Calculated properties

| Compound | Symmetry | Method | Absorption threshold for vertical transitions at α = 1 μm⁻¹ [eV] | Computed optical absorption onset relative to E_g [eV] | Absorption threshold for vertical transitions at α = 10 μm⁻¹ [eV] | Direct absorption coefficient at 589 nm [per μm] | Ideal solar cell efficiency for a 0.5 μm thick absorber with direct absorption only [%] |
|---|---|---|---|---|---|---|---|
| Gd2O2(SeO4) | I-42m | r²SCAN shifted to the HSE06 gap | 5.78 | 0.22 | 6.27 | 0.00 | 0.0 |
| Mg2Se3O8 | C2/c | r²SCAN shifted to the HSE06 gap | 5.46 | 0.02 | 5.48 | 0.00 | 0.0 |